Calculated properties

monoclinic BiSe$_2$Ti (C2/c, monoclinic) by r2SCAN => bulk modulus 57 GPa
Y4Co4In (C2/m) by r2SCAN => bulk modulus 75 GPa